Computed values

crystal, space group, case, method, result
MgAg6In5, C2/m, -, r2SCAN meta-GGA, absorption of a small sphere in water (400 to 700 nm) 9.5 μm²/μm³; absorption of a small sphere in water (700 to 1350 nm) 2.1 μm²/μm³
Mg4Pd15Cu, "P4/mmm, no. 123", -, r2SCAN meta-GGA, reflectance (450 nm) 61 %; reflectance (550 nm) 60 %; reflectance (633 nm) 62 %; reflectance (650 nm) 63 %
InGaPBi, "Cc, no. 9", -, r2SCAN meta-GGA, density 6.246 g/cm³; mean distance to the nearest neighbour 2.524 Å; lattice constant a 8.676 Å; lattice constant b 8.674 Å; lattice constant c 7.340 Å; β of the conventional cell 125.2 °
K4IBrCl2F4, "Amm2, no. 38", (001) in-plane biaxial strain of -1.5%, DFT (PBEsol), lowest optical phonon at the zone centre (negative if imaginary) 40.78 cm⁻¹; mean electronic relative permittivity 2.716; long-wavelength refractive index (mean over directions) 1.648
Fr2K5O2Br3, "I4/mmm, no. 139", -, r2SCAN+rVV10, mean Bader charge (Fr) 0.79 e; mean Bader charge (K) 0.80 e; mean Bader charge (O) -1.51 e; mean Bader charge (Br) -0.85 e
K6EuBr8, "Fm-3m, no. 225", -, HSE06 hybrid DFT, calculated band gap 3.20 eV
Sc3Au2In2, "Cmmm, no. 65", -, r2SCAN meta-GGA, bulk modulus 85 GPa
CuMnFeS4(100) surface, "P4122, no. 91", "outermost layer Cu2MnFeS4, subsurface 2 S and 2 Mn", r2SCAN meta-GGA, work function 5.45 eV